r²SCAN predicts that CeCrN2 in P21/c has a volume of 12 Å³ per atom.